{"compound": "Mo2WSi6", "space_group": "C222", "method": "PBE", "unit cell volume [Å³]": 244.0, "number of atoms in the cell": 18, "volume per atom [Å³]": 13.55}
{"compound": "Li2Nb3O3", "space_group": "Amm2", "method": "r2SCAN", "conventional cell volume (Z = 20) [Å³]": 1768}
{"compound": "Ac4O8PCl", "space_group": "Pmn21", "method": "r2SCAN", "unit cell volume [Å³]": 501.5, "number of formula units Z": 2}
{"compound": "hcp hafnium", "space_group": "P63/mmc", "method": "PBE", "unit cell volume [Å³]": 45.22, "number of atoms in the cell": 2}
{"compound": "rhombohedral sodium niobate", "space_group": "R3c", "method": "PBEsol", "unit cell volume (hexagonal axes) [Å³]": 356.9, "number of formula units Z": 6, "volume per atom [Å³]": 11.90}
{"compound": "ScCuBe2Te4", "space_group": "I-42m", "method": "PET-OMat-S (machine-learned potential)", "unit cell volume [Å³]": 427.1, "number of formula units Z": 2}
{"compound": "GaMg3La4", "space_group": "R-3m", "method": "r2SCAN+SOC", "unit-cell volume (hexagonal axes, Z = 3) [Å³]": 721.1, "volume per atom [Å³]": 30.05}
{"compound": "Ni4Ca2B4ON", "space_group": "Cmmm", "method": "PET-OMat-S (machine-learned potential)", "volume of the unit cell [Å³]": 251.2, "number of formula units Z": 2, "volume per atom [Å³]": 10.47}